DFT results

## La3Cu2Sn2 (space group Immm, orthorhombic)
r²SCAN results
net spin moment (with spin-orbit coupling): 0.80 μB per formula unit

## W17O47 (space group P2/m)
r²SCAN+U results
net spin moment (with spin-orbit coupling): 1.44 μB per formula unit

## Lu7Ni2Te2 (space group Imm2)
r²SCAN results
net spin moment (with spin-orbit coupling): 0.82 μB per formula unit

## Y2AuSi2 (space group C2/m, monoclinic)
r²SCAN results
net spin moment (with spin-orbit coupling): 0.65 μB per formula unit

## Cu5IrCl12 (space group C2/m, monoclinic)
r²SCAN+U+rVV10 results
net spin moment (with spin-orbit coupling): 3.98 μB per formula unit

## TlSr4Al2O9 (space group I4/mmm, tetragonal)
r²SCAN results
net spin moment (with spin-orbit coupling): 0.23 μB per formula unit

## RaLa3Ni2O8 (space group Amm2, orthorhombic)
r²SCAN+U results
net spin moment (with spin-orbit coupling): 3.00 μB per formula unit

## Ac6SbO12 (space group R-3, rhombohedral)
r²SCAN results
net spin moment (with spin-orbit coupling): 0.78 μB per formula unit